DFT results

Y(NH3)5(BH4)3 [P63]
functional: r2SCAN+rVV10
energy separation between the two highest valence bands: 0.00 eV

InGa7N8 [Cm]
functional: DFT (r2SCAN)
energy separation between the two highest valence bands: 0.00 eV

Ag₂ScGaS₄ [I-4, no. 82]
functional: DFT (r2SCAN)
energy separation between the two highest valence bands: 0.21 eV

C₂₄H₂₈F₁₀N₂O₆ [P-1, no. 2]
functional: r2SCAN+rVV10
energy separation between the two highest valence bands: 0.23 eV

LiLa2CuO2S2 [P-4m2]
functional: DFT (r2SCAN)
energy separation between the two highest valence bands: 0.00 eV

InPO4 [C2221]
functional: DFT (r2SCAN)
energy separation between the two highest valence bands: 0.00 eV

BaBe₂SnCl₈ [R-3, no. 148]
functional: r2SCAN+rVV10
energy separation between the two highest valence bands: 0.83 eV

Sr(OH)I [C2/m]
functional: DFT (r2SCAN)
energy separation between the two highest valence bands: 0.08 eV

SrCaF₄ [P4/mmm, no. 123]
functional: DFT (r2SCAN)
energy separation between the two highest valence bands: 0.01 eV

Cs₈In₂O₇ [P2₁/c, no. 14]
functional: r2SCAN+rVV10
energy separation between the two highest valence bands: 0.00 eV

ScTaIr₂Sb₂ [Pmn2₁, no. 31]
functional: DFT (r2SCAN)
energy separation between the two highest valence bands: 0.26 eV

Rb4H2IBr [P2/m]
functional: r2SCAN+rVV10
energy separation between the two highest valence bands: 0.22 eV